DFT results

* Mg3ZnSTe3 (R3m): TASK calculated smallest direct gap 3.185 eV
* tetragonal CdZnTiSe4 (I-4, tetragonal): HSE06 calculated smallest direct gap 2.510 eV, hole mass (harmonic mean over directions) 1.804 m_e
* K2YO6I (Fm-3m), +2% biaxial strain in the (001) plane: DD-PBE0 calculated smallest direct gap 5.383 eV
* triclinic ScSeCl7 (P1, triclinic): rev-vdW-DF2 calculated smallest direct gap 2.828 eV